DFT results

Crystal, Space group, Functional, Result
Ag2LiSbSe4, I-42m, HSE06, cell volume (16 atoms) 438.1 Å³; volume per atom 27.38 Å³
C14 Fe2Nb, -, r²SCAN-L, cell volume (Z = 4) 158.3 Å³
zinc-blende boron monophosphide, -, SCAN, cell volume 92.54 Å³; number of atoms in the cell 8; volume per atom 11.57 Å³
Fe2SBr2, C2/m, r²SCAN+rVV10, cell volume (20 atoms) 440.2 Å³
TlRbSiTeSe2, C2/m, r²SCAN+rVV10, cell volume 791.5 Å³; number of formula units Z 4
CsBr2Cl5, P-1, r²SCAN+rVV10, cell volume 480.2 Å³; number of formula units Z 2; volume per atom 30.01 Å³
Ca7Sb3O2, I4/mmm, r2SCAN, cell volume 580.3 Å³; number of atoms in the cell 24
Pb5Se4Te, P-3m1, PET-OMat-S (machine-learned potential), cell volume 765.0 Å³; number of atoms in the cell 20